Calculated properties

| formula | symmetry | case | method | result |
|---|---|---|---|---|
| ZnMg3O4 | Pm-3m | temperature: 300 | Boltzmann equation in PET-MAD, on a structure that the potential relaxed and DFT didn't | off-diagonal share of the lattice thermal conductivity at 300 K in an MLIP-based BTE calculation 3.49 %; four-phonon scattering fraction for heat-carrying phonons at 300 K (BTE, MLIP) 7.6 %; mean free path above which phonons carry half of the heat at 300 K (Boltzmann transport, machine-learned potential) 66.0 nm; κL along a at 300 K (MLIP, BTE) 19.13 W/mK; lattice contribution to the thermal conductivity along b at 300 K (Boltzmann transport, ML interatomic potential) 19.13 W/mK; c-axis κ_lat at 300 K from Boltzmann transport with a machine-learned force field 19.13 W/mK |
| CdLiKO2 | C2/m | - | DFT-r2SCAN | calculated Eg 1.87 eV |